Calculated properties

According to SevenNet-l3i5 (machine-learned potential), TiCo2InN (space group P4/mmm) has a cell volume of 61.66 Å³ and a number of formula units Z of 1.
At the PBE+U level, DyYMn2O6 (space group P3) shows a cell volume (Z = 3) of 386.4 Å³ and a volume per atom of 12.88 Å³.
At the optPBE-vdW level, LiNaZnS2 (space group C2/c) shows a volume of the conventional unit cell (20 atoms) of 444.4 Å³.
According to DFT (r2SCAN), SrZrTeO6 (space group P312) has a unit-cell volume of 133.6 Å³ and a number of formula units Z of 1.